DFT results

With r2SCAN+U, we obtain for Ag3F6Ni [P21/c] a mean local plus induced spin moment per Ni atom of 2 Bohr magnetons.

Calculations on Y3ZrZn2 [P4/mmm] with r2SCAN (remark: With all its spins parallel, the crystal lies 33 meV per spin above this order in r2SCAN, which is far less than in the model. So its spins don't follow the model, and none of these values can be relied on) yield a mean local plus induced spin moment per Zr atom of 1.69 Bohr magnetons.

With r2SCAN+U, we obtain for beta-Cu2V2O7 [C2/c] a mean local plus induced spin moment per Cu atom of 1 Bohr magnetons.

Calculations on CrSnF4 [C2/c] with r2SCAN+U yield a mean local plus induced spin moment per Cr atom of 4 Bohr magnetons.

With r2SCAN+U, we obtain for Zn2V3O8 [R-3m] a mean local plus induced spin moment per V atom of 1 Bohr magnetons.

Calculations on InVBr2F [P4/mmm] with r2SCAN+U yield a mean local plus induced spin moment per V atom of 3 Bohr magnetons.

Calculations on Fe2La2Mg [Cmmm] with r2SCAN yield a mean local plus induced spin moment per Fe atom of 2.04 Bohr magnetons.

Calculations on SbSnTi6 [Pm-3] with r2SCAN yield a mean local plus induced spin moment per Ti atom of 1.04 Bohr magnetons.

With r2SCAN+U+rVV10, we obtain for rubidium tetrachlorocobaltate [Pnma] a mean local plus induced spin moment per Co atom of 3 Bohr magnetons.

With r2SCAN+U, we obtain for dugganite-type Mn3O14P2Pb3Te a mean local plus induced spin moment per Mn atom of 5 Bohr magnetons.

With r2SCAN+U, we obtain for orthorhombic perovskite F3NaV a mean local plus induced spin moment per V atom of 3 Bohr magnetons.

With r2SCAN+U, we obtain for EuCd(OH)2Cl2 [P3m1] a mean local plus induced spin moment per Eu atom of 6.99 Bohr magnetons.

With r2SCAN, we obtain for cubic perovskite BaO3V a mean local plus induced spin moment per V atom of 1 Bohr magnetons.

With r2SCAN+U, we obtain for ClEuO2Sb [Cmcm] a mean local plus induced spin moment per Eu atom of 6.99 Bohr magnetons.

With r2SCAN, we obtain for VHO [F-43m] a mean local plus induced spin moment per V atom of 2 Bohr magnetons.

With r2SCAN, we obtain for Fe2GaZr2 [P4/mbm] a mean local plus induced spin moment per Fe atom of 1.64 Bohr magnetons.

Calculations on Br6MoRbTl2 [P21/c] with r2SCAN+U+rVV10 yield a mean local plus induced spin moment per Mo atom of 3 Bohr magnetons.

With r2SCAN, we obtain for AlFeV2 [I4/mmm] a mean local plus induced spin moment per Fe atom of 2.28 Bohr magnetons.

With r2SCAN+rVV10, we obtain for Ca3GdSb3 [Cc] a mean local plus induced spin moment per Gd atom of 7 Bohr magnetons.

With r2SCAN+U, we obtain for GaMoO4 [I41md] a mean local plus induced spin moment per Mo atom of 1 Bohr magnetons.

With r2SCAN+U, we obtain for FeSnF4 [C2/c] a mean local plus induced spin moment per Fe atom of 4 Bohr magnetons.

Calculations on F6FeFrMn [Imma] with r2SCAN+U yield a mean local plus induced spin moment per Mn atom of 5 Bohr magnetons and a mean local plus induced spin moment per Fe atom of 5 Bohr magnetons.

With r2SCAN, we obtain for NbNiO6Sr2 [I4/m] a mean local plus induced spin moment per Ni atom of 1 Bohr magnetons.

With r2SCAN+U+rVV10, we obtain for Br6Cl2Na6V [Fm-3m] a mean local plus induced spin moment per V atom of 3 Bohr magnetons.